DFT results

Compound  Symmetry  Functional  Result
Cu₄P  I-42m, #121  r2SCAN  imaginary part of the dielectric constant due to interband transitions at 3 eV 17; imaginary part of the dielectric constant due to interband transitions at 5 eV 5.3
La3PdPt2Sn3  P-62m  r2SCAN  imaginary part of the dielectric constant due to interband transitions at 3 eV 13; imaginary part of the dielectric constant due to interband transitions at 5 eV 9.0
Nb₅Ir₄Ga  P4/mmm, #123  r2SCAN  imaginary part of the dielectric constant due to interband transitions at 0.5 eV 69; imaginary part of the dielectric constant due to interband transitions at 0.75 eV 39; imaginary part of the dielectric constant due to interband transitions at 1 eV 19; imaginary part of the dielectric constant due to interband transitions at 1.25 eV 16; imaginary part of the dielectric constant due to interband transitions at 1.5 eV 16; imaginary part of the dielectric constant due to interband transitions at 2 eV 29
Sc₂HfCuAu₂Zn₃  Amm2, #38  r2SCAN  imaginary part of the dielectric constant due to interband transitions at 3 eV 9.7; imaginary part of the dielectric constant due to interband transitions at 5 eV 8.5
Cu₅SnGe  P4/mmm, #123  r2SCAN  imaginary part of the dielectric constant due to interband transitions at 3 eV 11; imaginary part of the dielectric constant due to interband transitions at 5 eV 6.7
Ta₇Ir  Pm-3, #200  r2SCAN  imaginary part of the dielectric constant due to interband transitions at 0.5 eV 96; imaginary part of the dielectric constant due to interband transitions at 0.75 eV 65; imaginary part of the dielectric constant due to interband transitions at 1 eV 45; imaginary part of the dielectric constant due to interband transitions at 1.25 eV 37; imaginary part of the dielectric constant due to interband transitions at 1.5 eV 33; imaginary part of the dielectric constant due to interband transitions at 2 eV 30
Ca₄In₂Al  R-3m, #166  r2SCAN  imaginary part of the dielectric constant due to interband transitions at 0.5 eV 56; imaginary part of the dielectric constant due to interband transitions at 0.75 eV 32; imaginary part of the dielectric constant due to interband transitions at 1 eV 30; imaginary part of the dielectric constant due to interband transitions at 1.25 eV 34; imaginary part of the dielectric constant due to interband transitions at 1.5 eV 22; imaginary part of the dielectric constant due to interband transitions at 2 eV 16
Ca₂La₄Bi₃N₂  I4/mmm, #139  r²SCAN+rVV10  imaginary part of the dielectric constant due to interband transitions at 3 eV 11; imaginary part of the dielectric constant due to interband transitions at 5 eV 7.8
ScMg₄Ag₅  P4/mmm, #123  r2SCAN  imaginary part of the dielectric constant due to interband transitions at 3 eV 6.0; imaginary part of the dielectric constant due to interband transitions at 5 eV 3.1
BaPt5  P6/mmm  r2SCAN  imaginary part of the dielectric constant due to interband transitions at 0.5 eV 95; imaginary part of the dielectric constant due to interband transitions at 0.75 eV 51; imaginary part of the dielectric constant due to interband transitions at 1 eV 41; imaginary part of the dielectric constant due to interband transitions at 1.25 eV 37; imaginary part of the dielectric constant due to interband transitions at 1.5 eV 29; imaginary part of the dielectric constant due to interband transitions at 2 eV 23
CaY₂Ga₆  P6/mmm, #191  r2SCAN  imaginary part of the dielectric constant due to interband transitions at 0.5 eV 38; imaginary part of the dielectric constant due to interband transitions at 0.75 eV 20; imaginary part of the dielectric constant due to interband transitions at 1 eV 17; imaginary part of the dielectric constant due to interband transitions at 1.25 eV 14; imaginary part of the dielectric constant due to interband transitions at 1.5 eV 13; imaginary part of the dielectric constant due to interband transitions at 2 eV 17
W₆MoCr  P4/mmm, #123  r2SCAN  imaginary part of the dielectric constant due to interband transitions at 0.5 eV 101; imaginary part of the dielectric constant due to interband transitions at 0.75 eV 56; imaginary part of the dielectric constant due to interband transitions at 1 eV 34; imaginary part of the dielectric constant due to interband transitions at 1.25 eV 29; imaginary part of the dielectric constant due to interband transitions at 1.5 eV 29; imaginary part of the dielectric constant due to interband transitions at 2 eV 23
Ba2MgAl3Sn4  P-4m2  r2SCAN  imaginary part of the dielectric constant due to interband transitions at 0.5 eV 22; imaginary part of the dielectric constant due to interband transitions at 0.75 eV 22; imaginary part of the dielectric constant due to interband transitions at 1 eV 15; imaginary part of the dielectric constant due to interband transitions at 1.25 eV 14; imaginary part of the dielectric constant due to interband transitions at 1.5 eV 15; imaginary part of the dielectric constant due to interband transitions at 2 eV 24
La₂MgPd₃Al₄  P-4m2, #115  r2SCAN  imaginary part of the dielectric constant due to interband transitions at 3 eV 6.6; imaginary part of the dielectric constant due to interband transitions at 5 eV 7.9
RbAu₅  P6/mmm, #191  r2SCAN  imaginary part of the dielectric constant due to interband transitions at 3 eV 8.9; imaginary part of the dielectric constant due to interband transitions at 5 eV 4.4
Cu2Au2Ga  C2/c  r2SCAN  imaginary part of the dielectric constant due to interband transitions at 0.5 eV 89; imaginary part of the dielectric constant due to interband transitions at 0.75 eV 58; imaginary part of the dielectric constant due to interband transitions at 1 eV 36; imaginary part of the dielectric constant due to interband transitions at 1.25 eV 29; imaginary part of the dielectric constant due to interband transitions at 1.5 eV 24; imaginary part of the dielectric constant due to interband transitions at 2 eV 9.9
La2Fe2Al  P4/mbm  r2SCAN  imaginary part of the dielectric constant due to interband transitions at 0.5 eV 72; imaginary part of the dielectric constant due to interband transitions at 0.75 eV 47; imaginary part of the dielectric constant due to interband transitions at 1 eV 40; imaginary part of the dielectric constant due to interband transitions at 1.25 eV 33; imaginary part of the dielectric constant due to interband transitions at 1.5 eV 31; imaginary part of the dielectric constant due to interband transitions at 2 eV 22
Mg5Rh6Bi  Cmmm  r2SCAN  imaginary part of the dielectric constant due to interband transitions at 0.5 eV 33; imaginary part of the dielectric constant due to interband transitions at 0.75 eV 30; imaginary part of the dielectric constant due to interband transitions at 1 eV 21; imaginary part of the dielectric constant due to interband transitions at 1.25 eV 20; imaginary part of the dielectric constant due to interband transitions at 1.5 eV 20; imaginary part of the dielectric constant due to interband transitions at 2 eV 17
YMgPtAg  F-43m, #216  r2SCAN  imaginary part of the dielectric constant due to interband transitions at 0.5 eV 55; imaginary part of the dielectric constant due to interband transitions at 0.75 eV 56; imaginary part of the dielectric constant due to interband transitions at 1 eV 18; imaginary part of the dielectric constant due to interband transitions at 1.25 eV 9.6; imaginary part of the dielectric constant due to interband transitions at 1.5 eV 6.9; imaginary part of the dielectric constant due to interband transitions at 2 eV 5.7
HfTaCAs  P6₃mc, #186  r2SCAN  imaginary part of the dielectric constant due to interband transitions at 0.5 eV 56; imaginary part of the dielectric constant due to interband transitions at 0.75 eV 44; imaginary part of the dielectric constant due to interband transitions at 1 eV 37; imaginary part of the dielectric constant due to interband transitions at 1.25 eV 32; imaginary part of the dielectric constant due to interband transitions at 1.5 eV 28; imaginary part of the dielectric constant due to interband transitions at 2 eV 18
MoPd₂Au  R-3m, #166  r2SCAN  imaginary part of the dielectric constant due to interband transitions at 3 eV 18; imaginary part of the dielectric constant due to interband transitions at 5 eV 7.7
YNiPt  Imma, #74  r2SCAN  imaginary part of the dielectric constant due to interband transitions at 3 eV 13; imaginary part of the dielectric constant due to interband transitions at 5 eV 7.0
HfPtAu  P4/nmm, #129  r2SCAN  imaginary part of the dielectric constant due to interband transitions at 0.5 eV 18; imaginary part of the dielectric constant due to interband transitions at 0.75 eV 6.0; imaginary part of the dielectric constant due to interband transitions at 1 eV 4.7; imaginary part of the dielectric constant due to interband transitions at 1.25 eV 5.9; imaginary part of the dielectric constant due to interband transitions at 1.5 eV 9.8; imaginary part of the dielectric constant due to interband transitions at 2 eV 9.6
dysprosium dihydride (DyH₂)  Fm-3m, #225  r2SCAN  imaginary part of the dielectric constant due to interband transitions at 3 eV 7.4; imaginary part of the dielectric constant due to interband transitions at 5 eV 4.7